KLi3I4 in Pm-3m by PET-OMAD-S (machine-learned potential) (remark: doubtful: the cell and its end members may not have kept one structure) -> energy of mixing ΔE_mix (reference states: KI and LiI, both in space group Fm-3m) 95.28 meV per atom